{"formula": "ordered GaP₀.₅As₀.₂₅Sb₀.₂₅", "sg": "Pmm2, #25", "xc": "PBEsol", "average electron effective mass [mₑ]": 0.06}
{"formula": "HfO₈SrV₂", "sg": "C2/m, #12", "xc": "PBEsol", "average electron effective mass [mₑ]": 1.11}